[PET-OMat-S (machine-learned potential)] Ge2N2O (space group Cmc21): volume of the conventional unit cell = 284.3 Å³, number of atoms in the cell = 20
[r²SCAN] tetragonal sodium azide (NaN₃) (space group No. 140): volume of the conventional unit cell (16 atoms) = 198.9 Å³
[DFT-LDA] GeCl3 (space group R-3): volume of the conventional unit cell (hexagonal axes) = 653.8 Å³, number of formula units Z = 6
[GGA-PBEsol] Ta2NiS5 (space group Cmcm): volume of the conventional unit cell = 620.5 Å³, number of atoms in the cell = 32, volume per atom = 19.39 Å³
[r²SCAN] SrMg2Rh (space group R3m): volume of the conventional unit cell (hexagonal axes, 12 atoms) = 311.5 Å³, volume per atom = 25.96 Å³
[GGA-PBEsol] tetragonal AgY₃ (space group No. 123): volume of the conventional unit cell (Z = 1) = 108.9 Å³
[r²SCAN] tetragonal AgB₂Ca₂Rh₅ (space group No. 127): volume of the conventional unit cell (20 atoms) = 288.6 Å³
[HISS] monoclinic ScTa₅ (space group No. 12): volume of the conventional unit cell = 228.9 Å³, number of atoms in the cell = 12
[r²SCAN] tetragonal Ce₄Pd₃Sb₈ (space group No. 115): volume of the conventional unit cell = 391.4 Å³, number of formula units Z = 1
[r²SCAN] TiGe3O6 (space group R3): volume of the conventional unit cell (hexagonal axes) = 427.8 Å³, number of atoms in the cell = 30
[HSE] La2Rh3Au (space group R-3m): volume of the conventional unit cell (hexagonal axes, Z = 3) = 347.0 Å³
[r2SCAN+D3(BJ)-ATM+SOC] monoclinic Mo₂NbTa (space group No. 12): volume of the conventional unit cell (8 atoms) = 132.4 Å³